DFT results

1. Ba2CuPO in P21/m, #11, calculated at 300 K: DFT (r2SCAN) frequency below which heat is carried (50%) 35 cm-1, frequency below which heat is carried (90%) 97 cm-1
2. pyrite-type MgSe2: DFT (r2SCAN) mean phonon frequency (Mg) 220 cm-1, mean phonon frequency (Se) 145 cm-1
3. Fr2MoCl6 in Fm-3m, #225: r²SCAN+U+rVV10 magnetisation 0.084 T
4. TiV2O6 in C2/m, #12: r²SCAN+U and HSE06 (remark: has imaginary modes) electronic permittivity 4.96, refractive index 2.23, birefringence 0.126, reflectance below the gap 0.145, electronic polarisability 15.3 Å³ per formula unit, highest polar longitudinal frequency 1076 cm-1
5. Ti6IrBi2 in P-62m, #189: DFT (r2SCAN) volume 19.0 Å³/atom
6. BaZnSn in P63/mmc: DFT (r2SCAN) rms displacement along one axis at 298 K (Ba) 0.111 Å, rms displacement along one axis at 298 K (Zn) 0.113 Å, rms displacement along one axis at 298 K (Sn) 0.104 Å
7. AlSi2P in R3m, #160: DFT (PBEsol) energy of formation -0.22 eV/atom
8. B19 TiPt: DFT (LDA) energy of formation -0.96 eV/atom
9. SrBiF7 in P21/m: DFT (r2SCAN) field gradient Vzz (Sr) -2.07 ×10²¹ V/m², field gradient's asymmetry (Sr) 0.61, quadrupole coupling size (Sr) 15.3 MHz, highest NQR line (Sr) 2.47 MHz, field gradient Vzz (Bi) -3.59 ×10²¹ V/m², field gradient's asymmetry (Bi) 0.45
10. Ta6Mo in I4/mmm: DFT (r2SCAN) resistivity times mean free path along worst axis 8.76 ×10⁻¹⁶ Ω m²
11. TaPd2Ni in P4/mmm: DFT (r2SCAN) volume 14.3 Å³/atom
12. Sr4SbPBr2 in P2/m: r²SCAN+rVV10 shifted to the HSE06 gap calculated onset above band gap 0.09 eV, onset of direct absorption at 10 per μm 2.45 eV, direct absorption at 589 nm 3.4 per μm, efficiency of an ideal solar cell 0.5 μm thick by direct absorption 26.4 %
13. CaCl2·6H2O in P321, (10-11) surface, ending in H over HO2, from the bulk band edges: hybrid DFT (HSE06) surface electron affinity 1.62 eV
14. PbMoBr6 in C2/m, #12: r²SCAN+U+rVV10 energy above hull 92 meV/atom, density 4.91 g/cm³, formation energy with spin-orbit coupling -0.720 eV/atom
15. Mo0.5W0.5Se2/PbBi2Te4 vdW heterojunction: r²SCAN+rVV10 with HSE06 band edges (remark: this method failed a lab check: barrier for holes) hole barrier from the lower sheet into the upper -0.123 eV
16. CrBr2Cl in C2/m, #12: r²SCAN+U+rVV10 net moment 0.75 μB/atom
17. Ca3Fe2Si4O14 in C2/c, #15: r²SCAN+U gain of a spin spiral over the lowest collinear order 0.0 meV per magnetic atom, angle from collinear of the spiral's nearest spins that turn 0.00 °, twist of the spin spiral 0 ° per nm
18. TaCuAu2 in P4/mmm, #123: DFT (r2SCAN) bulk modulus 183 GPa
19. Fe2Rh3Pd in P4/mmm, #123: r²SCAN+SOC magnetic anisotropy constant -0.17 MJ/m³, magnetic anisotropy energy -0.045 meV per magnetic atom, spin magnetisation 1.43 T
20. CaNi9Si2 in I41/amd, #141: DFT (r2SCAN) permittivity at 633 nm (ε1) -8.4, permittivity at 633 nm (ε2) 24
21. Nb6InSn in Pm-3, #200: DFT (r2SCAN) reflectance (450 nm) 55 %, reflectance (550 nm) 55 %, reflectance (633 nm) 60 %, reflectance (650 nm) 60 %
22. Ru5Al6 in Immm: DFT (r2SCAN) mean Bader charge (Ru) -2.34 e, mean Bader charge (Al) 1.95 e
23. Mg3CdS4 in P-43m, #215: DFT (r2SCAN) density 2.800 g/cm³, mean distance to the nearest neighbour 2.461 Å, lattice constant a 5.708 Å, mean distance from the Mg site to its 4 nearest neighbours 2.449 Å
24. Cs2ZnF4 in I4/mmm, #139: HSEsol+SOC volume 18.3 Å³/atom